Computed values

## Ca5Y7Al16Cr2Si2O48 in P1
DFT-HSE06 results
calculated band gap: 1.64 eV

## tetragonal FrZnF<sub>4</sub> in I4/mcm
r2SCAN shifted to the HSE06 gap results
calculated energy difference ΔE (absorption onset minus band gap): 0.05 eV
lowest photon energy with direct absorption coefficient α<sub>dir</sub> ≥ 10 μm⁻¹: 2.03 eV
direct-transition absorption coefficient α(589 nm): 51 per μm
maximum theoretical PV efficiency for a 0.5-micrometer-thick absorber (direct absorption only): 23.6 %